Calculated properties

- LaAgGa₂ (space group Cmcm): r2SCAN ε_2 at 3 eV excluding the intraband (Drude) term 14, ε_2 at 5 eV excluding the intraband (Drude) term 6.8